compound	symmetry	functional	result
intermetallic CoPd2	Immm, orthorhombic	SevenNet-0 (machine-learned potential)	unit cell volume (6 atoms) 85.22 Å³; volume per atom 14.20 Å³
BaCo4N2 (barium cobalt nitride)	Cmmm, orthorhombic	r²SCAN	unit cell volume 174.7 Å³; number of formula units Z 2
SrCuO2	P42/mmc	HSE06	unit cell volume 109.5 Å³; number of formula units Z 2; volume per atom 13.69 Å³
FeAlGe (iron aluminum germanide)	P4/nmm, tetragonal	GGA-PBEsol	cell volume 83.79 Å³; number of formula units Z 2
SbTeBr	P3m1, trigonal	vdW-DF3-opt2	unit cell volume 98.22 Å³; number of formula units Z 1
Cs2SrH4	I4/mmm	vdW-DF2	cell volume V 377.8 Å³; number of atoms in the cell 14
YScGe (yttrium scandium germanide)	P-62m, hexagonal	r²SCAN	conventional cell volume (9 atoms) 207.8 Å³; volume per atom 23.09 Å³
CaFeIn3O4	Cm	r²SCAN	unit cell volume (144 atoms) 2052 Å³
SnAs (tin arsenide)	I4mm, tetragonal	PET-OMat-S (machine-learned potential)	unit cell volume (4 atoms) 103.0 Å³; volume per atom 25.76 Å³
TiWSiGe3	C2, monoclinic	HSE06	unit-cell volume 179.5 Å³; number of atoms in the cell 12; volume per atom 14.96 Å³
Sc20Zr7N26 (scandium zirconium nitride)	R-3m, rhombohedral	r²SCAN	unit cell volume (hexagonal axes) 1873 Å³; number of atoms in the cell 159
olivine-type Al2MgS4	-	r²SCAN	unit cell volume (28 atoms) 537.9 Å³
2H delafossite CuGaO2	-	PET-MAD-S 1.6 (machine-learned potential)	conventional cell volume 87.23 Å³; number of atoms in the cell 8
ordered Cd0.75Zn0.25Se	I-42m, tetragonal	r²SCAN	volume of the conventional unit cell 434.8 Å³; number of atoms in the cell 16; volume per atom 27.17 Å³
MnPb3Br6Cl2	C2/m, monoclinic	r2SCAN+U+rVV10	volume of the unit cell 780.0 Å³; number of atoms in the cell 24
Ba2ZnGe (barium zinc germanide)	Fm-3m, cubic	r²SCAN	cell volume V (16 atoms) 530.4 Å³
intermetallic BaZnGa2Al	I-4m2, tetragonal	r²SCAN	volume of the conventional unit cell 221.0 Å³; number of atoms in the cell 10
Mg2GeSiO6	P21/c, monoclinic	SevenNet-l3i5+D3(BJ) (machine-learned potential)	volume of the conventional unit cell 174.6 Å³; number of formula units Z 2
intermetallic Zr2Co2Cd	P4/mbm, tetragonal	r²SCAN	volume of the conventional unit cell (10 atoms) 172.6 Å³
Li2PbGeSe4	I-4	GGA-PBEsol	conventional cell volume (16 atoms) 437.4 Å³
BaSrZr2O6 (barium strontium zirconium oxide)	Amm2, orthorhombic	GGA-PBE	volume of the conventional unit cell 297.8 Å³; number of formula units Z 2
La2Hf2O7 (lanthanum hafnium oxide)	P21, monoclinic	r²SCAN	unit cell volume (Z = 4) 626.6 Å³; volume per atom 14.24 Å³
ZnHgOS	P3m1, trigonal	GGA-PBEsol	unit-cell volume (Z = 1) 71.10 Å³
BaGeSi3O9	P-6c2, hexagonal	GGA-PBEsol	conventional cell volume (Z = 2) 361.2 Å³